Crystal  Space group  Method  Lowest optical phonon at the zone centre (negative if imaginary) [cm⁻¹]
RuIrCuAg  P4mm  PET-OMat-S (machine-learned potential)  85.74